First-principles data

| Compound | Symmetry | System | Method | Result |
|---|---|---|---|---|
| In5PAs4 | Imm2 | +2.25% biaxial strain in the (100) plane, other dimensions held | r²SCAN | average nearest-neighbor distance 2.647 angstrom; shortest P–neighbor distance in the first coordination shell 2.612 angstrom; longest center-to-vertex distance in the P coordination polyhedron 2.616 angstrom |
| orthorhombic ZrVCu | Imma | in the unit cell of ZrVIr | r²SCAN | average nearest-neighbor distance 2.676 angstrom; mean Cu-site bond distance (CN = 12) 2.819 angstrom |
| Co2FeSi | Fm-3m | +3.6% shear strain between [001] and [110] | PBEsol | average nearest-neighbor distance 2.358 angstrom; shortest Co–neighbor distance in the first coordination shell 2.356 angstrom; longest center-to-vertex distance in the Co coordination polyhedron 2.447 angstrom |
| BaAu3Bi3 | P63/m | (0001) surface, 9.6 Å film | PBEsol | average nearest-neighbor distance 2.867 angstrom; distance between the top and bottom atomic planes of the slab 7.446 angstrom; shortest interatomic distance 2.766 angstrom |
| tetragonal AgNa2VSe4 | I-42m | in the unit cell of KNa2VSe4 | HSE06 | average nearest-neighbor distance 2.585 angstrom; mean Ag-site bond distance (CN = 8) 3.585 angstrom |
| (110)-oriented cubic RhNiCuZn surface | F-43m | slab thickness = 10.2 Å | r²SCAN | average nearest-neighbor distance 2.472 angstrom; distance between the top and bottom atomic planes of the slab 8.408 angstrom; shortest interatomic distance 2.413 angstrom |
| (100)-oriented tetragonal HfTaGe surface | P4/nmm | slab thickness = 9.5 Å | r²SCAN | average nearest-neighbor distance 2.733 angstrom; distance between the top and bottom atomic planes of the slab 7.832 angstrom; shortest interatomic distance 2.707 angstrom |
| tetragonal Ca2YCu3 | P4/mmm | in the unit cell of Ca2YZn3 | r²SCAN | average nearest-neighbor distance 3.055 angstrom; average distance from the Cu site to the atoms in its nearest-neighbour shell 3.284 angstrom |